{"formula": "Y4Pd3Zn", "sg": "Pmm2", "xc": "r²SCAN", "real part ε1 of the complex permittivity for 633 nm light": -4.1, "imaginary part of the dielectric function at 633 nm": 14}
{"formula": "MgPdZnGa2", "sg": "P2_1/m", "xc": "r²SCAN", "plasma frequency ωp [eV]": 4.78, "rms electron group velocity at EF [×10⁵ m/s]": 8.19, "electrical resistivity times electron MFP [×10⁻¹⁶ Ω m²]": 19.0, "lowest free-carrier plasma energy [eV]": 3.21, "largest intraband plasma frequency [eV]": 5.48, "figure of merit ρλ along the optimal transport axis [×10⁻¹⁶ Ω m²]": 15.3}
{"formula": "Mn2GaSe4", "sg": "Fd-3m", "xc": "r²SCAN", "site-resolved magnetic moment (Mn) [μ_B]": 4.19, "site-resolved magnetic moment (Ga) [μ_B]": 0.06}
{"formula": "HfTi2Zn2Al2", "sg": "C2/m", "case": "+0.75% (001) biaxial strain", "xc": "WC", "computed bandgap energy [eV]": 0.00}
{"formula": "Sc8P3NS3", "sg": "R-3m", "xc": "r²SCAN", "real part ε1 of the complex permittivity for 633 nm light": 2.1, "imaginary part of the dielectric function at 633 nm": 5.0}
{"formula": "TiCoSn(10-10) surface", "sg": "P6_3/mmc", "case": "d_slab = 11.4 Å", "xc": "LDA", "workfunction [eV]": 5.00}
{"formula": "Na2Ba2B10O17(OH)2", "sg": "C2", "case": "T/K = 300", "xc": "r²SCAN", "third- to second-order force ratio F3/F2 in percent at classical thermal displacements": 12, "four-phonon scattering as a percentage of all scattering of heat-carrying phonons": 17, "coherences' conductivity κC as a percentage of total lattice thermal conductivity": 21}
{"formula": "vacancy-ordered double perovskite rubidium hexachlorozirconate(331) surface", "case": "outermost layer 2 Cl (out of RbCl3), subsurface RbCl (out of RbCl3) and Zr, from the bulk band edges", "xc": "HSE06", "VBM depth below vacuum [eV]": 8.12}
{"formula": "KIn3Cr2O8(OH)6", "sg": "R-3m", "xc": "r²SCAN", "principal component of the electric field gradient at the potassium site [×10²¹ V/m²]": -1.17, "(Vxx − Vyy)/Vzz at the K site": 0.00, "magnitude of CQ(K) [MHz]": 1.70, "highest K NQR frequency [MHz]": 0.852, "principal component of the electric field gradient at the indium site [×10²¹ V/m²]": 9.13, "(Vxx − Vyy)/Vzz at the In site": 0.20}
{"formula": "ordered In0.5Ga0.5N", "sg": "I-42d", "case": "vacancy on the indium sublattice, equilibrated with the crystal's decomposition phases", "xc": "r²SCAN with HSE06 band edges", "remark": "further charges may be stable", "formation energy at the VBM for charge state +3 [eV]": 3.62, "formation energy at the VBM for charge state +2 [eV]": 4.56, "formation energy at the VBM for charge state +1 [eV]": 5.54, "formation energy at the VBM for charge state -1 [eV]": 7.26, "formation energy at the VBM for charge state -2 [eV]": 8.98, "formation energy at the VBM for charge state -3 [eV]": 10.84}
{"formula": "Nd2SnS5", "sg": "Pbam", "case": "T/K = 600", "xc": "r²SCAN", "third- to second-order force ratio F3/F2 in percent at classical thermal displacements": 24, "four-phonon scattering as a percentage of all scattering of heat-carrying phonons": 11, "coherences' conductivity κC as a percentage of total lattice thermal conductivity": 17}
{"formula": "PuNi5", "sg": "P6/mmm", "xc": "r²SCAN", "average interband ε₂ between 800 and 2500 nm": 51}